Simulation summary

GGA-PBEsol run on Na₂Zn₂SbAs [#115] finished: unit cell volume (6 atoms) = 133.7 Å³
PET-OMat-S (machine-learned potential) run on K₂NaAlP₂ [#72] finished: unit cell volume = 618.6 Å³, number of formula units Z = 4, volume per atom = 25.77 Å³
MACE-MPA-0 (machine-learned potential) run on Ba₂TlNbO₆ [#148] finished: unit cell volume (hexagonal axes, 30 atoms) = 470.5 Å³
GGA-PBEsol run on Ba₂SrB₂O₆ [#166] finished: unit cell volume (hexagonal axes) = 484.7 Å³, number of atoms in the cell = 33
r²SCAN run on In₂Se₅ [#87] finished: unit cell volume (14 atoms) = 393.4 Å³, volume per atom = 28.10 Å³
SevenNet-0 (machine-learned potential) run on SrZn₂F₆ [#162] finished: unit cell volume = 132.9 Å³, number of formula units Z = 1
r²SCAN+rVV10 run on BaSeS [#2] finished: unit cell volume (6 atoms) = 186.4 Å³
GGA-PBEsol run on NbCoGe [F-43m] finished: unit cell volume = 179.4 Å³, number of atoms in the cell = 12
MACE-MPA-0 (machine-learned potential) run on LiSbS [#11] finished: unit cell volume = 147.7 Å³, number of atoms in the cell = 6, volume per atom = 24.62 Å³
r²SCAN run on BaSrPd₂P₂ [#164] finished: unit cell volume = 139.3 Å³, number of atoms in the cell = 6, volume per atom = 23.21 Å³
r²SCAN run on CdIr₂O₆ [#162] finished: unit cell volume = 110.6 Å³, number of formula units Z = 1
WC run on titanium(IV) oxide [#152] finished: unit cell volume (9 atoms) = 175.2 Å³
SCAN run on CaNiH3 [Pm-3m] finished: unit cell volume = 42.70 Å³, number of formula units Z = 1
MEAM (force field) run on Fe₂Ni [#164] finished: unit cell volume = 34.82 Å³, number of formula units Z = 1, volume per atom = 11.61 Å³
GGA-PBEsol run on lutetium sesquiselenide [#148] finished: unit cell volume (hexagonal axes) = 807.8 Å³, number of atoms in the cell = 30, volume per atom = 26.93 Å³
GGA-PBEsol run on TaWO₅ [#38] finished: unit cell volume = 189.1 Å³, number of formula units Z = 2
r²SCAN run on Cd₂SnMg₂Se₅ [#107] finished: unit cell volume = 460.2 Å³, number of atoms in the cell = 20, volume per atom = 23.01 Å³
GGA-PBEsol run on Cd₂HgO₃ [#44] finished: unit cell volume = 201.3 Å³, number of atoms in the cell = 12
GGA-PBEsol run on SnSi3O8 [P-4m2] finished: unit cell volume = 234.7 Å³, number of formula units Z = 1
r²SCAN+rVV10 run on BaLaSb [#139] finished: unit cell volume = 454.7 Å³, number of formula units Z = 4
r²SCAN+U run on MnTaO3F [P-1] finished: unit cell volume (12 atoms) = 155.2 Å³
PET-MAD-S 1.6 (machine-learned potential) run on La₈Sb₂Te₄SeS [#12] finished: unit cell volume = 1037 Å³, number of formula units Z = 2, volume per atom = 32.41 Å³
GGA-PBEsol run on ZnSiPBi [I212121] finished: unit cell volume = 379.6 Å³, number of atoms in the cell = 16
r²SCAN run on W3CrO12 [Cm] finished: unit cell volume (Z = 2) = 439.1 Å³
r²SCAN run on Pt₂Si₃ [#194] finished: unit cell volume = 159.0 Å³, number of atoms in the cell = 10
PET-MAD-S 1.6 (machine-learned potential) run on Ti₄AlC₂Se [#187] finished: unit cell volume = 109.6 Å³, number of formula units Z = 1
HSEsol run on AuInSn [#129] finished: unit cell volume (Z = 2) = 133.5 Å³
MACE-MPA-0 (machine-learned potential) run on Y₃PtAu₂In₃ [#189] finished: unit cell volume (9 atoms) = 207.7 Å³, volume per atom = 23.08 Å³
r²SCAN+D3(BJ) run on LuVAsO [#51] finished: unit cell volume = 140.9 Å³, number of formula units Z = 2
r²SCAN run on B₂AsP [#33] finished: unit cell volume (Z = 4) = 201.9 Å³
r²SCAN run on Sr2MgBN3 [P4/mmm] finished: unit cell volume = 111.3 Å³, number of atoms in the cell = 7, volume per atom = 15.89 Å³
r²SCAN run on Y₃As₂Bi [#164] finished: unit cell volume (6 atoms) = 160.8 Å³, volume per atom = 26.79 Å³